Calculated properties

| Formula | Symmetry | Case | Method | Result |
|---|---|---|---|---|
| IrNiSi2 | Pmc21 | - | r²SCAN-L | DOS near E_F (about ±0.2 eV) 0.330 states/eV per atom |
| Ti4MoPt3 | P4/mmm | at the lattice parameters of Ti4MoCo3 | DFT (PBEsol) | DOS near E_F (about ±0.2 eV) 1.048 states/eV per atom |
| YAu | Cmcm | - | hybrid DFT (HSE06) | DOS near E_F (about ±0.2 eV) 0.640 states/eV per atom; mean Fermi speed 4.067 10⁵ m/s |
| Sc6RhP2 | P-62m | - | N12 | DOS near E_F (about ±0.2 eV) 1.407 states/eV per atom |
| AgTe2S | Cm | - | DFT (r2SCAN) | DOS near E_F (about ±0.2 eV) 0.328 states/eV per atom; mean Fermi speed 4.951 10⁵ m/s; orientationally averaged unscreened plasma frequency 3.000 eV; orientationally averaged ρλ figure of merit 30.83 10⁻¹⁶ Ω m² |
| CuZn2Si | Pmm2 | on the lattice of CuZn2Al | DFT (LDA) | DOS near E_F (about ±0.2 eV) 0.331 states/eV per atom |
| MnHgSe2 | R-3m | (11-20) facet, thickness t = 10.0 Å | hybrid DFT (HSE06) | DOS near E_F (about ±0.2 eV) 0.199 states/eV per atom; near-E_F spin polarization 73.55 %; highest spin magnetic moment among all atomic sites 3.977 μ_B |
| Ta2Si | I4/mcm | -1.2% biaxial strain in the (110) plane | OFR2 | DOS near E_F (about ±0.2 eV) 0.534 states/eV per atom; E_strained − E_unstrained 6.524 meV/atom; average in-plane stress (tensile positive) -5.455 GPa |